With r2SCAN+D3(BJ), we obtain for SrBi$_2$Sc$_2$O$_7$ (R32, No. 155) a unit cell volume (hexagonal axes, Z = 3) of 659.1 Å³.
Calculations on Sc$_2$MnIr$_2$Sn (P$\bar{3}$m1, No. 164) with HSE yield a volume of the unit cell of 103.8 Å³ and a number of atoms in the cell of 6.
Calculations on Sr (Im-3m) with DFT-LDA yield a unit cell volume of 95.58 Å³ and a number of atoms in the cell of 2.
Calculations on Cs$_3$K$_3$CaI$_8$ (R$\bar{3}$m, No. 166) with r2SCAN+rVV10 yield a unit cell volume (hexagonal axes, 45 atoms) of 2294 Å³.
With HSE, we obtain for Ca$_4$Cd (P$\bar{1}$, No. 2) a cell volume V of 190.0 Å³ and a number of formula units Z of 1.
With r²SCAN, we obtain for Sc$_6$Ge$_2$AsTe$_3$ (C2/m, No. 12) a cell volume V (24 atoms) of 557.0 Å³.
With BLYP, we obtain for C15 RbBi$_2$ a conventional cell volume (24 atoms) of 989.3 Å³.
With TM, we obtain for LaPtCu$_4$ (P$\bar{6}$m2, No. 187) a unit cell volume (Z = 1) of 95.09 Å³ and a volume per atom of 15.85 Å³.
Calculations on HPC-Bi$_2$O$_3$ with GGA-PBEsol yield a unit cell volume of 298.2 Å³ and a number of formula units Z of 4.
With rev-vdW-DF2, we obtain for BePb$_4$SSe$_4$ (I4mm, No. 107) a unit-cell volume (Z = 2) of 535.7 Å³.
With GGA-PBEsol, we obtain for WTi$_3$C$_4$ (P$\bar{6}$m2, No. 187) a volume of the unit cell (Z = 1) of 83.95 Å³ and a volume per atom of 10.49 Å³.
With r2SCAN+rVV10, we obtain for NpIClF (R3m, No. 160) a unit cell volume (hexagonal axes) of 319.2 Å³, a number of atoms in the cell of 12 and a volume per atom of 26.60 Å³.